Calculated properties

Ca2CrO7V (Cm, no. 8) by r²SCAN+U => avg. spin mag. moment per Cr (own + induced) 1 μ_B
Mg2Al3TiS8 (R-3m) by r2SCAN => avg. spin mag. moment per Ti (own + induced) 1 μ_B
Fr3O4Pt (I4/mmm, no. 139) by r2SCAN => avg. spin mag. moment per Pt (own + induced) 3 μ_B
ilmenite nickel titanate by r²SCAN+U => avg. spin mag. moment per Ni (own + induced) 2 μ_B